Crystal, Space group, Theory, Remark, Magnetic moment per formula unit [μB]
CrFeNa2S4, P2/m, DFT-r2SCAN, -, 0.00
MnGe2Te4, R-3m, DFT-r2SCAN, -, 0.00
L10 RhTi, -, OFR2, -, 0.00
half-Heusler MgNaP, -, r²SCAN+rVV10, -, 0.00
Y3Mg4Ag, P4/mmm, DFT-r2SCAN, -, 0.82
GdAgOTe, P4/nmm, DFT-HSE06, another spin order may be lower, 7.0
Ba4Ge2Te5Se3, P1, DFT-r2SCAN, -, 0.00
K3Ce3TiSe8, R-3m, r²SCAN+rVV10, -, 3.0
Cs3CaCl5, I4/mcm, DFT-r2SCAN, -, 0.00
Co2Pd4Ni3, C2/m, DFT-PBEsol, another spin order may be lower, 6.93
TaHfLuN4, Pnma, DFT-r2SCAN, -, 0.00
NbZrSr2O6, P4/mmm, DFT-r2SCAN, -, 0.00
L12 CrPt3, Pm-3m, DFT (LDA), -, 2.54
MgNaRb13Ge16, P21/c, HSEsol, -, 0.00
CuSi2N3, Cmc21, DFT-r2SCAN, -, 0.00
Ag2PbMnCl6, R-3, r²SCAN+rVV10, another spin order may be lower, 5.0
ScSeS, P-1, r²SCAN+rVV10, -, 0.00
Mg2Cd3In6, P-1, DFT-r2SCAN, -, 0.00
FeAlH6, R-3, HSE03, another spin order may be lower, 1.00
SnCu5Sm, Pnma, DFT-r2SCAN, 4f moments left out, 0.00
Co12Mn5Y2, R-3m, DFT-PBE, -, 17.33
Be2MgN2, P-4m2, DFT-r2SCAN, -, 0.00
MgCrPCl, R3m, PBE+D3(BJ), another spin order may be lower, 4.0
ZrCuS2, P3m1, DFT-r2SCAN, -, 0.00
WCuO4, P-1, DFT-r2SCAN, -, 0.00
Mg3As2I12, P2, DFT-HSE06, -, 0.00
CoNa2S2, Ibam, rMS-RPBEl, other calculations of this phase find no net moment, 3.0
IrLaSe2S, Pnma, HSE06+D3, -, 0.00
double perovskite ScCa2SbO6, -, DFT-PBE, -, 0.00
Y2SrS4, Pnma, DFT-r2SCAN, -, 0.00
InLi3Sb2, I-42d, r²SCAN+rVV10, -, 0.00
Cu4Nb3WO12, R-3, DFT-r2SCAN, -, 0.00